First-principles data

Crystal  Symmetry  Case  Method  Remark  Result
C10H6Br2AgI4N2  P-1  under 1 GPa  r2SCAN+D3(BJ)  doubtful: the average over energy may be far from the value at the Fermi level itself, and can even change the other way  DOS within ~0.4 eV of EF 0.114 states/eV per atom
wurtzite gallium nitride  -  Sn_Ga–S_N complex  r2SCAN  -  (+2/+1) charge transition level above the VBM 2.40 eV
Re3P4  C2/m  -  r2SCAN  -  number of 5d electrons per rhenium atom in filled states 6.0; Re 5d-band center vs. EF (occupied states) -3.31 eV; number of 3p electrons per phosphorus atom in filled states 3.4; P 3p-band center vs. EF (occupied states) -4.61 eV
HfTaV2Ge2  P4mm  Sc substituting for Hf, 1 in 4  r2SCAN  -  ΔE_sub -0.1 eV
C9H3Co2FO6  C2/c  -  r2SCAN+rVV10  -  average on-site plus induced spin moment μs per Co 3 Bohr magnetons
TiGeMoO6  P-31c  -  r2SCAN+U  -  volume per atom 10 Å3/atom
NaAlPO4F  C2/c  As_P defect, on 1 of 4 sublattice sites  MS1  doubtful: it includes the strain energy of another functional's geometry  ΔE_sub 4.0 eV
Mg4RhAu  C2/m  -  r2SCAN  -  bare Drude plasma energy 5.67 eV; lowest bare plasma energy over all polarisations 5.17 eV; lowest plasmon energy ħω_pl 10.12 eV; plasmonic figure of merit −ε′/ε″ at 633 nm 0.30; solar absorptance αs (opaque) 32 %; visible transmittance T_vis at a film thickness of 10 nm 26 %
Ti4C2BiAs  P-6m2  -  r2SCAN  -  real part of the dielectric function at 633 nm -0.09; optical dielectric constant (imaginary part, 633 nm) 18
BaZn2Al  R-3m  -  HSE06  -  theoretical band gap Eg 0.0 eV
Zr6PtO  P-1  -  r2SCAN  -  colour parameter L* 79; CIE 1976 a* coordinate 0.00; CIELAB yellow-blue coordinate b* 2; C* 2
SrAgSF  P4/nmm  V_S defect  r2SCAN with HSE06 band edges  further charges may be stable; The perfect crystal gains by a distortion that a defect or a carrier set off in another calculation, so it is probably unstable at 0 K, and these numbers are for the undistorted form  (+2/+1) charge transition level above the VBM 0.92 eV; (+2/+1) charge transition level below the CBM 1.40 eV; (+1/0) charge transition level above the VBM 0.92 eV; (+1/0) charge transition level below the CBM 1.39 eV